[PBEsol] tetragonal Hf-Ti-Ag-Cu compound HfTiAgCu in P4mm: unit cell volume = 65.45 Å³, number of formula units Z = 1
[PBEsol] triclinic SiGe3N4O2 in P1: cell volume = 133.5 Å³, number of formula units Z = 1
[r2SCAN] trigonal cobalt copper carbide Co4CuC4 in P-3m1: unit cell volume (9 atoms) = 98.73 Å³
[r2SCAN] TaZr2Ru4Ge2Si2 in Immm: unit-cell volume = 344.7 Å³, number of atoms in the cell = 22
[MACE-MPA-0 (machine-learned potential)] tetragonal iridium platinum oxide IrPtO4 in P-421m: conventional cell volume = 134.2 Å³, number of atoms in the cell = 12
[r2SCAN] orthorhombic Ta-Pt compound TaPt3 in Pmmn: volume of the unit cell (8 atoms) = 125.1 Å³
[PBEsol] cubic barium ruthenium oxide Ba2Ru2O7 in Fd-3m: cell volume (Z = 8) = 1192 Å³
[PBE0+SOC] monoclinic mercury aluminum gallium selenide HgAlGaSe2 in C2/m (remark: doubtful: it relaxed to a cell whose proportions differ from the given one's by over 8%): unit-cell volume = 592.6 Å³, number of formula units Z = 4, volume per atom = 29.63 Å³
[PET-OMAD-S (machine-learned potential)] rhombohedral magnesium mercury telluride MgHg3Te4 in R3m: volume of the conventional unit cell (hexagonal axes) = 823.1 Å³, number of formula units Z = 3
[r2SCAN] rhombohedral nickel aluminum antimonide Ni12Al6Sb in R-3: cell volume (hexagonal axes) = 668.6 Å³, number of atoms in the cell = 57
[PET-OMat-S (machine-learned potential)] rhombohedral Sn2CGe in R3m: volume of the conventional unit cell (hexagonal axes) = 273.8 Å³, number of formula units Z = 3, volume per atom = 22.81 Å³
[r2SCAN] tetragonal vanadium aluminum germanide V2Al5Ge in P4/mmm: cell volume V (8 atoms) = 117.0 Å³
[SevenNet-l3i5 (machine-learned potential)] tetragonal AlGaCu2Pd2Zr2 in P-4m2 (remark: doubtful: it relaxed to a cell whose proportions differ from the given one's by over 8%): unit-cell volume = 128.7 Å³, number of formula units Z = 1
[SevenNet-0 (machine-learned potential)] orthorhombic Ti-W-Sn compound TiW2Sn in Ama2: unit cell volume (Z = 4) = 270.8 Å³
[r2SCAN] cubic Zr-Pd-Cu-Al compound ZrPdCuAl in F-43m: unit-cell volume = 253.0 Å³, number of formula units Z = 4
[r2SCAN] orthorhombic hafnium nickel germanide Hf3Ni4Ge4 in Immm: cell volume V (22 atoms) = 323.0 Å³
[r²SCAN+rVV10] tetragonal titanium tantalum telluride TiTa8Te in P4/nmm: volume of the unit cell = 375.2 Å³, number of formula units Z = 2
[PET-OMat-S (machine-learned potential)] tetragonal indium gallium nitride InGaN2 in P-4m2: cell volume = 55.25 Å³, number of formula units Z = 1
[PET-OMat-S (machine-learned potential)] hexagonal Mg-Zr compound Mg3Zr in P-6m2: cell volume (Z = 1) = 89.96 Å³
[r2SCAN] orthorhombic La-Ga-Sn compound La3GaSn2 in Pnma: volume of the unit cell = 746.2 Å³, number of atoms in the cell = 24
[r2SCAN] tetragonal barium titanium oxide Ba3Ti2O6 in I4/mmm: unit-cell volume (22 atoms) = 345.6 Å³
[optB88-vdW] tetragonal Y-Sc-Cu compound YScCu in P4/nmm: cell volume V = 135.4 Å³, number of formula units Z = 2, volume per atom = 22.57 Å³
[r2SCAN] BaFe2N2 in I4/mmm: unit cell volume = 137.6 Å³, number of formula units Z = 2
[r2SCAN] monoclinic rhenium oxide Re2O7 in P21/m: unit-cell volume = 274.0 Å³, number of atoms in the cell = 18
[MACE-MPA-0 (machine-learned potential)] monoclinic MgPbSrO2ICl in Cm: cell volume (14 atoms) = 345.1 Å³
[HISS] tetragonal Sr-La-Mg-Ag compound Sr5LaMg2Ag4 in I4/mmm: unit cell volume = 783.0 Å³, number of formula units Z = 2
[LAK] trigonal Ta2HfSiC4 in P3m1: unit cell volume (8 atoms) = 110.9 Å³
[PET-OMat-S (machine-learned potential)] KZnP in P4/nmm: cell volume = 138.4 Å³, number of atoms in the cell = 6
[r2SCAN] Ag4Cu3 in C2/m: unit-cell volume = 207.6 Å³, number of atoms in the cell = 14
[r2SCAN] rhombohedral potassium lead zirconium oxide K2PbZr3O8 in R3m: volume of the unit cell (hexagonal axes) = 709.4 Å³, number of atoms in the cell = 42
[r2SCAN] InGa6As7 in R3: unit cell volume (hexagonal axes) = 986.6 Å³, number of formula units Z = 3
[r2SCAN] hexagonal tantalum gallium carbide Ta4GaC3 in P63/mmc: unit cell volume (16 atoms) = 202.9 Å³, volume per atom = 12.68 Å³